Calculated properties

Within r2SCAN+rVV10, orthorhombic Cs2TiO3 (Cmcm, orthorhombic) is found to have a unit cell volume of 464.2 Å³ and a number of atoms in the cell of 24.
Within LDA, matlockite-type BaFCl is found to have a unit cell volume (6 atoms) of 130.4 Å³.